InPd12Zr3 (P4/mmm, #123) | DFT-r2SCAN | 400–700 nm absorption cross section per volume of a sphere in water in the small-particle limit: 8.9 μm²/μm³ | 700–1350 nm absorption cross section per volume of a sphere in water in the small-particle limit: 2.2 μm²/μm³
La4S2SiTe (P2/m, #10) | r2SCAN+rVV10 | 400–700 nm absorption cross section per volume of a sphere in water in the small-particle limit: 18 μm²/μm³ | 700–1350 nm absorption cross section per volume of a sphere in water in the small-particle limit: 15 μm²/μm³
Nb2TaTi6 (Ibam, #72) | DFT-r2SCAN | 400–700 nm absorption cross section per volume of a sphere in water in the small-particle limit: 11 μm²/μm³ | 700–1350 nm absorption cross section per volume of a sphere in water in the small-particle limit: 3.5 μm²/μm³
Ge2AsTe3 (Immm) | r2SCAN+rVV10 | 400–700 nm absorption cross section per volume of a sphere in water in the small-particle limit: 5.4 μm²/μm³ | 700–1350 nm absorption cross section per volume of a sphere in water in the small-particle limit: 1.3 μm²/μm³
Sc2PtAlS (P4/nmm) | DFT-r2SCAN | 400–700 nm absorption cross section per volume of a sphere in water in the small-particle limit: 23 μm²/μm³ | 700–1350 nm absorption cross section per volume of a sphere in water in the small-particle limit: 7.0 μm²/μm³
AlCu2GaIr2Ti2 (P-4m2, #115) | DFT-r2SCAN | 400–700 nm absorption cross section per volume of a sphere in water in the small-particle limit: 12 μm²/μm³ | 700–1350 nm absorption cross section per volume of a sphere in water in the small-particle limit: 3.7 μm²/μm³
Ti9W4Co (P63/mmc) | DFT-r2SCAN | 400–700 nm absorption cross section per volume of a sphere in water in the small-particle limit: 12 μm²/μm³ | 700–1350 nm absorption cross section per volume of a sphere in water in the small-particle limit: 3.9 μm²/μm³
ScAlGe (Cmcm) | DFT-r2SCAN | 400–700 nm absorption cross section per volume of a sphere in water in the small-particle limit: 12 μm²/μm³ | 700–1350 nm absorption cross section per volume of a sphere in water in the small-particle limit: 4.2 μm²/μm³
LaNi2P2Zr (P-3m1, #164) | DFT-r2SCAN | 400–700 nm absorption cross section per volume of a sphere in water in the small-particle limit: 14 μm²/μm³ | 700–1350 nm absorption cross section per volume of a sphere in water in the small-particle limit: 7.5 μm²/μm³
Ba3CaO9Te2 (P-3m1, #164) | DFT-r2SCAN | 400–700 nm absorption cross section per volume of a sphere in water in the small-particle limit: 7.3 μm²/μm³ | 700–1350 nm absorption cross section per volume of a sphere in water in the small-particle limit: 13 μm²/μm³
Cu2Pd8Zr (C2/m, #12) | DFT-r2SCAN | 400–700 nm absorption cross section per volume of a sphere in water in the small-particle limit: 14 μm²/μm³ | 700–1350 nm absorption cross section per volume of a sphere in water in the small-particle limit: 3.4 μm²/μm³
As3Nb5 (Pnma, #62) | DFT-r2SCAN | 400–700 nm absorption cross section per volume of a sphere in water in the small-particle limit: 14 μm²/μm³ | 700–1350 nm absorption cross section per volume of a sphere in water in the small-particle limit: 4.6 μm²/μm³
Mg3Sc2Zn3 (Pm, #6) | DFT-r2SCAN | 400–700 nm absorption cross section per volume of a sphere in water in the small-particle limit: 19 μm²/μm³ | 700–1350 nm absorption cross section per volume of a sphere in water in the small-particle limit: 5.3 μm²/μm³
AlY3Zn2 (P-3m1, #164) | DFT-r2SCAN | 400–700 nm absorption cross section per volume of a sphere in water in the small-particle limit: 14 μm²/μm³ | 700–1350 nm absorption cross section per volume of a sphere in water in the small-particle limit: 4.3 μm²/μm³
LaY3Al4 (P4/mmm) | DFT-r2SCAN | 400–700 nm absorption cross section per volume of a sphere in water in the small-particle limit: 12 μm²/μm³ | 700–1350 nm absorption cross section per volume of a sphere in water in the small-particle limit: 2.9 μm²/μm³
Cu4Mg5 (C2/m, #12) | DFT-r2SCAN | 400–700 nm absorption cross section per volume of a sphere in water in the small-particle limit: 12 μm²/μm³ | 700–1350 nm absorption cross section per volume of a sphere in water in the small-particle limit: 3.9 μm²/μm³
Ag4AuSb (Pm, #6) | DFT-r2SCAN | 400–700 nm absorption cross section per volume of a sphere in water in the small-particle limit: 19 μm²/μm³ | 700–1350 nm absorption cross section per volume of a sphere in water in the small-particle limit: 3.0 μm²/μm³
BaMgPd2 (R-3m, #166) | DFT-r2SCAN | 400–700 nm absorption cross section per volume of a sphere in water in the small-particle limit: 26 μm²/μm³ | 700–1350 nm absorption cross section per volume of a sphere in water in the small-particle limit: 8.7 μm²/μm³
Ca4In5Sn2 (P2/m, #10) | DFT-r2SCAN | 400–700 nm absorption cross section per volume of a sphere in water in the small-particle limit: 20 μm²/μm³ | 700–1350 nm absorption cross section per volume of a sphere in water in the small-particle limit: 4.0 μm²/μm³
Y3Rh2Ge3 (Cmcm) | DFT-r2SCAN | 400–700 nm absorption cross section per volume of a sphere in water in the small-particle limit: 17 μm²/μm³ | 700–1350 nm absorption cross section per volume of a sphere in water in the small-particle limit: 6.3 μm²/μm³
Ca2Ir4MgP3 (P-4m2, #115) | DFT-r2SCAN | 400–700 nm absorption cross section per volume of a sphere in water in the small-particle limit: 16 μm²/μm³ | 700–1350 nm absorption cross section per volume of a sphere in water in the small-particle limit: 5.0 μm²/μm³
GaTi2V (P4/mmm, #123) | DFT-r2SCAN | 400–700 nm absorption cross section per volume of a sphere in water in the small-particle limit: 10 μm²/μm³ | 700–1350 nm absorption cross section per volume of a sphere in water in the small-particle limit: 4.5 μm²/μm³
Ga3InLa2 (Fmmm, #69) | DFT-r2SCAN | 400–700 nm absorption cross section per volume of a sphere in water in the small-particle limit: 14 μm²/μm³ | 700–1350 nm absorption cross section per volume of a sphere in water in the small-particle limit: 4.8 μm²/μm³
AlAu6Sn (C2/m, #12) | DFT-r2SCAN | 400–700 nm absorption cross section per volume of a sphere in water in the small-particle limit: 15 μm²/μm³ | 700–1350 nm absorption cross section per volume of a sphere in water in the small-particle limit: 2.9 μm²/μm³
Y3P2Se (Immm) | DFT-r2SCAN | 400–700 nm absorption cross section per volume of a sphere in water in the small-particle limit: 7.9 μm²/μm³ | 700–1350 nm absorption cross section per volume of a sphere in water in the small-particle limit: 20 μm²/μm³
AgMg5Rh4 (P4/mmm, #123) | DFT-r2SCAN | 400–700 nm absorption cross section per volume of a sphere in water in the small-particle limit: 25 μm²/μm³ | 700–1350 nm absorption cross section per volume of a sphere in water in the small-particle limit: 4.9 μm²/μm³
Y2PdGe3 (Pmm2) | DFT-r2SCAN | 400–700 nm absorption cross section per volume of a sphere in water in the small-particle limit: 15 μm²/μm³ | 700–1350 nm absorption cross section per volume of a sphere in water in the small-particle limit: 5.3 μm²/μm³
Ga2Ir2Ta2Zr (R-3m, #166) | DFT-r2SCAN | 400–700 nm absorption cross section per volume of a sphere in water in the small-particle limit: 10 μm²/μm³ | 700–1350 nm absorption cross section per volume of a sphere in water in the small-particle limit: 5.0 μm²/μm³
Ca2CuZn (R3m, #160) | r2SCAN+rVV10 | 400–700 nm absorption cross section per volume of a sphere in water in the small-particle limit: 54 μm²/μm³ | 700–1350 nm absorption cross section per volume of a sphere in water in the small-particle limit: 4.7 μm²/μm³
Al2Au2CaZn (P-3m1, #164) | DFT-r2SCAN | 400–700 nm absorption cross section per volume of a sphere in water in the small-particle limit: 14 μm²/μm³ | 700–1350 nm absorption cross section per volume of a sphere in water in the small-particle limit: 3.5 μm²/μm³
Ba3Sr2Al5Sn (P-6m2) | DFT-r2SCAN | 400–700 nm absorption cross section per volume of a sphere in water in the small-particle limit: 17 μm²/μm³ | 700–1350 nm absorption cross section per volume of a sphere in water in the small-particle limit: 5.5 μm²/μm³
AgHf2Sc2 (I4/mmm, #139) | DFT-r2SCAN | 400–700 nm absorption cross section per volume of a sphere in water in the small-particle limit: 23 μm²/μm³ | 700–1350 nm absorption cross section per volume of a sphere in water in the small-particle limit: 5.3 μm²/μm³